Computed values

| Formula | Symmetry | Method | Remark | Result |
|---|---|---|---|---|
| Sr2Ca2Be3(SO4)F12 | P1 | HSE06 | - | calculated direct band gap 8.50 eV |
| Y2Ru2In | Immm | r2SCAN | - | avg. Bader charge (Y) 1.59 e; avg. Bader charge (Ru) -1.45 e; avg. Bader charge (In) -0.28 e |
| Lu2AsO2 | I4/mmm | SOGGA | - | volume per atom 17 Å³ per atom |
| Pd14InTe (palladium indium telluride) | P4/mmm | r2SCAN | - | G 41 GPa; Young modulus 113 GPa |
| In0.25Ga0.75N/GaN(0001) interface | - | r2SCAN | - | E_v(In0.25Ga0.75N) - E_v(GaN) 0.21 eV; E_c(In0.25Ga0.75N) - E_c(GaN) -0.57 eV |
| LaGaOS2 | Pca21 | r2SCAN | signs depend on the cell's orientation | piezoelectric tensor component e15 0.02 C/m2; piezoelectric tensor component e24 0.12 C/m2; piezoelectric tensor component e31 0.12 C/m2; piezoelectric tensor component e32 0.10 C/m2; piezoelectric tensor component e33 -0.08 C/m2 |
| KSr2InBr6 (potassium strontium indium bromide) | R3 | r2SCAN+rVV10 | - | m_e* 0.96 m₀ |
| intermetallic Mg3ZrPd12 | P4/mmm | r2SCAN | - | volume per atom 15 Å³ per atom |
| La2YZrP4 (lanthanum yttrium zirconium phosphide) | P2/m | r2SCAN | - | volume per atom 24 Å³ per atom |
| intermetallic Ni2Ga | P63/mmc | r2SCAN | - | colour parameter L* 77; CIELAB a* 3; CIELAB b* (+ yellow, − blue) 14; C* (CIELAB color) 15 |
| Sr2La4Mg2RuO12 | P4/nmm | HSE06 | - | calculated E_g (one spin channel) 1.59 eV |
| Ag4I2BrCl | I-42m | r2SCAN | - | r²SCAN energy gap without spin-orbit interaction 1.78 eV |
| CsCu3O2 (cesium copper oxide) | P-3m1 | r2SCAN | - | averaged Cs self-IFC 21 N/m; averaged Cu self-IFC 198 N/m; averaged O self-IFC 225 N/m |
| MgAgAs-type ErPdSb | - | r2SCAN | 4f levels left out | linear pressure coefficient of E_g 2.7 meV/GPa; calculated bandgap volume deformation potential α_V -0.27 eV; calculated change in the smallest direct energy gap per unit volumetric strain -2.87 eV; bulk modulus 100 GPa |
| C11H16Cl3N5Pd | P-1 | r2SCAN with spin–orbit coupling | - | valence-band spin splitting 0.00 meV; valence-band linear Rashba/Dresselhaus spin-splitting coefficient 0.00 eV Å; spin-orbit-induced spin splitting in the conduction band 0.00 meV; conduction band spin splitting parameter α_c 0.00 eV Å |
| CuGeF5 | Immm | r2SCAN | - | E_hull 90 meV per atom; cohesion energy 3.90 eV per atom; density ρ 4.19 g/cm^3 |